Simulation summary

According to optB86b-vdW, K (Im-3m) has a volume of the unit cell (2 atoms) of 140.3 Å³.

At the PET-OMAD-S (machine-learned potential) level, trigonal Ga5AlAs6 (#156) shows a volume of the unit cell (12 atoms) of 273.0 Å³.

At the DFT (PBEsol) level, trigonal Al6P5As (#156) shows a volume of the unit cell of 249.9 Å³ and a number of formula units Z of 1.

At the r²SCAN+U level, monoclinic MgCoAs2O7 (#5) shows a volume of the unit cell (Z = 2) of 261.1 Å³.

At the SG4 level, rhombohedral Ag8SF6 (#148) shows a volume of the unit cell (hexagonal axes, 45 atoms) of 701.6 Å³.

According to r²SCAN+rVV10, Ti3Sb4 (C2/m) has a volume of the unit cell (Z = 2) of 331.1 Å³.

According to r2SCAN meta-GGA, tetragonal CdZnSb3As (#76) has a volume of the unit cell of 748.8 Å³, a number of formula units Z of 4 and a volume per atom of 31.20 Å³.

According to r2SCAN meta-GGA, BaMg2SnGe (I4mm) has a volume of the unit cell of 271.0 Å³ and a number of formula units Z of 2.

At the r2SCAN meta-GGA level, NaBaAlWO6 (P42/mmc) shows a volume of the unit cell of 232.4 Å³ and a number of formula units Z of 2.

At the DFT-LDA level, trigonal Ga2NSb (#156) shows a volume of the unit cell of 73.85 Å³, a number of atoms in the cell of 4 and a volume per atom of 18.46 Å³.

According to r²SCAN+rVV10, hexagonal PaSc (#187) has a volume of the unit cell of 47.54 Å³ and a number of formula units Z of 1.

According to DFT (PBEsol), Pb3Zr2S7 (I4/mmm) has a volume of the unit cell of 586.6 Å³ and a number of formula units Z of 2.